compound; symmetry; case; functional; electron work function [eV]
Cr1 Rh3; Pm-3m; (110) surface plane, terminated by a half-occupied layer of Rh, with CrRh beneath; r2SCAN meta-GGA; 4.47